1. HfZrSeS5 (space group Pm): r²SCAN with spin–orbit coupling (remark: The undoped crystal's own electrons and holes change the coefficient by 10 μV/K or more up to 10¹⁸ per cm³ at 900 K, and the second set's often at heavier doping and lower temperature too. Those values hang on the gap, and on giving electrons and holes the same relaxation time. r2SCAN usually makes a gap too narrow. HSE06 gives these bands a gap of 1.76 eV) σ/τ (undoped, best-conducting axis, 600 K) 0.00011 ×10¹⁸ per Ω m s, σ/τ (undoped, best-conducting axis, 900 K) 0.011 ×10¹⁸ per Ω m s, intrinsic conductivity per relaxation time σ/τ at 600 K along the second most conductive axis 9.4e-05 ×10¹⁸ per Ω m s, intrinsic conductivity per relaxation time σ/τ at 900 K along the second most conductive axis 0.011 ×10¹⁸ per Ω m s, undoped σ/τ along the least conducting axis at 600 K 7.3e-06 ×10¹⁸ per Ω m s, undoped σ/τ along the least conducting axis at 900 K 0.00057 ×10¹⁸ per Ω m s
2. P63/mmc Os(10-10) on Im-3m Fe(100): r²SCAN+rVV10 ideal work of separation 5.57 J m-2, shortest film–substrate distance 2.45 Å, ΔΦ (film relative to the substrate) 1.26 eV